{"formula": "Cu4Ag5", "sg": "R3", "xc": "DFT-PBEsol", "density of states within about 0.4 eV of the Fermi level [states/eV per atom]": 0.287}
{"formula": "Mo15Ta", "sg": "Pm-3m", "xc": "hybrid DFT (HSE06)", "density of states within about 0.4 eV of the Fermi level [states/eV per atom]": 0.448}
{"formula": "AuPd", "sg": "R-3m", "xc": "DFT (r2SCAN)", "remark": "doubtful: the k-mesh, or the interpolation on it, may be too coarse", "density of states within about 0.4 eV of the Fermi level [states/eV per atom]": 0.800}
{"formula": "Al3Cu2PdZr3", "sg": "P31m", "case": "neutral zirconium on the copper site, 27-site supercell", "xc": "hybrid DFT (HSE06)", "density of states within about 0.4 eV of the Fermi level [states/eV per atom]": 0.468}
{"formula": "AlZn2Ba", "sg": "R-3m", "case": "neutral vacant aluminum site, 32-site supercell", "xc": "N12", "density of states within about 0.4 eV of the Fermi level [states/eV per atom]": 0.634}
{"formula": "Tl3Ag3Te4Se2", "sg": "C2/m", "xc": "r²SCAN+SOC", "density of states within about 0.4 eV of the Fermi level [states/eV per atom]": 0.559}
{"formula": "Ta4HfC2N2", "sg": "C2/m", "xc": "SG4", "density of states within about 0.4 eV of the Fermi level [states/eV per atom]": 0.390, "energy of mixing from HfTa4N4 and HfTa4C4 in the I4/m structure [meV/atom]": -2.880}
{"formula": "IrAg2CuAl4", "sg": "P3m1", "case": "neutral Ir-on-Al antisite (next to 3 Ir), 32-atom cell", "xc": "hybrid DFT (HSE06)", "density of states within about 0.4 eV of the Fermi level [states/eV per atom]": 0.241}
{"formula": "SrZn5", "sg": "P6/mmm", "xc": "hybrid DFT (HSE06)", "density of states within about 0.4 eV of the Fermi level [states/eV per atom]": 0.325}
{"formula": "Cr4Te5Se3", "sg": "R3", "xc": "DFT (r2SCAN)", "density of states within about 0.4 eV of the Fermi level [states/eV per atom]": 0.520, "spin polarisation near the Fermi level [%]": 28.56, "highest zone-centre vibration of the computed cell [cm⁻¹]": 236.3, "largest spin moment on one atom [μB]": 3.289, "energy of mixing from CrSe2 and CrTe2 in the Pa-3 structure [meV/atom]": 15.28}
{"formula": "Co2CrW", "sg": "P4/mmm", "case": "neutral vacant chromium site, 32-site supercell", "xc": "hybrid DFT (HSE06)", "density of states within about 0.4 eV of the Fermi level [states/eV per atom]": 0.529}
{"formula": "Mo8Ta", "sg": "I4/mmm", "case": "lead-on-molybdenum substitution (next to 6 Mo and 2 Ta), 1 out of 24", "xc": "hybrid DFT (HSE06)", "density of states within about 0.4 eV of the Fermi level [states/eV per atom]": 0.457}
{"formula": "Zn3Cu3Pt2", "sg": "Pmmm", "xc": "r²SCAN+SOC", "density of states within about 0.4 eV of the Fermi level [states/eV per atom]": 0.283}
{"formula": "Pd5S5O3", "sg": "Cm", "case": "on the lattice of Ni5S5O3", "xc": "HSEsol", "density of states within about 0.4 eV of the Fermi level [states/eV per atom]": 0.190}
{"formula": "Cd5FeZr6", "sg": "Immm", "case": "at 4 GPa", "xc": "OFR2", "density of states within about 0.4 eV of the Fermi level [states/eV per atom]": 0.743}
{"formula": "PtFe3Hf2", "sg": "P6_3/mmc", "case": "nickel-on-iron substitution, 1 out of 18", "xc": "DFT (r2SCAN)", "remark": "doubtful", "density of states within about 0.4 eV of the Fermi level [states/eV per atom]": 0.841, "spin polarisation near the Fermi level [%]": -10.07, "net spin moment of the cell [μB]": 13.12, "largest spin moment on one atom [μB]": 2.574}
{"formula": "Cu2SnBi", "sg": "P-6m2", "xc": "MGGAC", "density of states within about 0.4 eV of the Fermi level [states/eV per atom]": 0.370}
{"formula": "Cu3YAsP", "sg": "P-3m1", "case": "(2,2) superlattice", "xc": "DFT-PBEsol", "density of states within about 0.4 eV of the Fermi level [states/eV per atom]": 0.129}
{"formula": "Sn3Si4Ge7", "sg": "Imm2", "case": "neutral Sn vacancy (site 3 of 3), 28-atom cell", "xc": "DFT-PBEsol", "density of states within about 0.4 eV of the Fermi level [states/eV per atom]": 0.239}
{"formula": "Ir6Cd3Al2Ga", "sg": "Cmmm", "xc": "MS-B86bl", "density of states within about 0.4 eV of the Fermi level [states/eV per atom]": 0.462}
{"formula": "Sr3Sc2O7", "sg": "I4/mmm", "case": "+1.5% biaxial strain in the (001) plane, other dimensions held", "xc": "SOGGA", "density of states within about 0.4 eV of the Fermi level [states/eV per atom]": 0.910, "energy relative to the unstrained cell [meV/atom]": 4.924, "mean in-plane stress, positive in tension [GPa]": 3.832}
{"formula": "PtCo5MoTa", "sg": "Amm2", "xc": "DFT-PBEsol", "density of states within about 0.4 eV of the Fermi level [states/eV per atom]": 0.870, "spin polarisation near the Fermi level [%]": -6.90, "largest spin moment on one atom [μB]": 0.488}
{"formula": "Li3Mg", "sg": "Pm-3m", "case": "aluminum-on-lithium substitution, 1 out of 24", "xc": "hybrid DFT (HSE06)", "density of states within about 0.4 eV of the Fermi level [states/eV per atom]": 0.328}
{"formula": "Sn2Ni2ScLa", "sg": "C2/m", "case": "neutral vacant nickel site, 24-site supercell", "xc": "hybrid DFT (HSE06)", "density of states within about 0.4 eV of the Fermi level [states/eV per atom]": 0.416}
{"formula": "silver gallium telluride (AgGaTe2)", "sg": "R3m", "xc": "DFT-PBEsol", "density of states within about 0.4 eV of the Fermi level [states/eV per atom]": 0.260, "energy relative to the P-4m2 order [meV/atom]": 56.31}
{"formula": "Al3In3N4As2", "sg": "Cm", "case": "neutral vacant nitrogen site (next to 3 Al), 36-site supercell", "xc": "hybrid DFT (HSE06)", "density of states within about 0.4 eV of the Fermi level [states/eV per atom]": 0.127}
{"formula": "Ba4GeP", "sg": "P4/mmm", "xc": "SG4", "density of states within about 0.4 eV of the Fermi level [states/eV per atom]": 0.605}
{"formula": "Cu13Co2", "sg": "C2/m", "xc": "SOGGA11", "density of states within about 0.4 eV of the Fermi level [states/eV per atom]": 0.766, "spin polarisation near the Fermi level [%]": -49.91, "largest spin moment on one atom [μB]": 1.058}
{"formula": "Cu13Pd3", "sg": "Amm2", "xc": "r²SCAN+D3(BJ)", "density of states within about 0.4 eV of the Fermi level [states/eV per atom]": 0.286}
{"formula": "AlNb4C3", "sg": "P6_3/mmc", "xc": "MVS", "density of states within about 0.4 eV of the Fermi level [states/eV per atom]": 0.310}
{"formula": "GaIr2Ca2Ge", "sg": "P4mm", "xc": "GAM", "density of states within about 0.4 eV of the Fermi level [states/eV per atom]": 0.467}
{"formula": "AgSbH6", "sg": "P4/mmm", "case": "ordered, space group P4/mmm, 33% unlike pairs", "xc": "DFT (LDA)", "density of states within about 0.4 eV of the Fermi level [states/eV per atom]": 0.148}